r2SCAN predicts that magnesium zirconium nitride (Mg3Zr12N16) (space group Im-3m, no. 229) has a contrast of the reflectance between polarisations at 633 nm of 0 points, a mean ε2 of the transitions between bands from 800 to 2500 nm of 1.4, a mean absorption of a small sphere in water from 700 to 1350 nm of 32.2 μm² per μm³ and a mean absorption of a small sphere in water from 400 to 700 nm of 12.0 μm² per μm³.
r2SCAN gives magnesium platinum silicide (Mg2Pt5Si) (space group Pbam, no. 55) an electrons per atom (filled shells, Pt 5d) of 9.2, a band centre from the Fermi level (filled shells, Pt 5d) of -3.70 eV, an electrons per atom (filled shells, Si 3p) of 3.0 and a band centre from the Fermi level (filled shells, Si 3p) of -5.16 eV.
MACE-MPA-0 (machine-learned potential) predicts that Cu6Se3SCl4 (space group R3, no. 146) has a shear modulus (Hill average) of 6.55 GPa, a Young's modulus (Hill average) of 18.60 GPa, a highest zone-centre vibration of the computed cell of 321.7 cm⁻¹, an energy of mixing from Cu3Se2Cl2 and Cu3S2Cl2 in the I213 structure of 2.047 meV/atom, a Poisson's ratio (Hill average) of 0.419 and a longitudinal speed of sound in a polycrystal of 3.384 km/s.
r2SCAN gives a neutral vacant O site in titanite-type CaAlTaO5 (at (0.19, 0.44, 0.91), Wyckoff 8f, μ_O at the O-rich limit) a unrelaxed formation energy of 6.92 eV and a change of net moment of 0.0 μB.
r2SCAN+U+rVV10 gives RbCuInBr6 (space group P1) an energy above hull of 49 meV/atom and a density of 4.26 g/cm³.
Stillinger-Weber (force field) predicts that Cd4SSe3 (space group Pmn2_1, no. 31) (at p = 6 GPa) has a volume of 25 Å³ per atom.
r2SCAN gives intermetallic RaHg5 (space group P6/mmm, no. 191) an electrons per atom (filled shells, Hg 5d) of 10 and a band centre from the Fermi level (filled shells, Hg 5d) of -7.52 eV.
DD-RSH-CAM gives the W interstitial in wurtzite GaN (remark: further charges may be stable) a transition level above valence band (+2/+1) of 3.45 eV and a transition level below conduction band (+2/+1) of 0.19 eV.
r2SCAN predicts that Li on Al's site next to Ti on Al's site in wurtzite AlN (space group P63mc) has a binding energy (positive if they attract) (Li_Al(0) + Ti_Al(+1) → Li_Al–Ti_Al(+1)) of 0.39 eV, a binding energy (positive if they attract) (Li_Al(-1) + Ti_Al(+1) → Li_Al–Ti_Al(0)) of 0.86 eV, a binding energy (positive if they attract) (Li_Al(-2) + Ti_Al(+1) → Li_Al–Ti_Al(-1)) of 1.35 eV and a binding energy (positive if they attract) (Li_Al(-2) + Ti_Al(0) → Li_Al–Ti_Al(-2)) of 0.36 eV.
r2SCAN gives intermetallic ScIr4Al3 (space group P4/mmm, no. 123) a states at Fermi level with spin-orbit coupling of 0.17 per eV per atom and a cohesive energy with spin-orbit coupling of 6.08 eV/atom.
r2SCAN predicts that SnSi2O6 (space group C2/c, no. 15) (remark: without LO-TO splitting) has a top optical phonon of 1121 cm⁻¹.
rev-vdW-DF2 gives K2TiN2 (space group P-3m1) (-1.2% biaxial strain in the (0001) plane) a calculated band gap of 0.0 eV.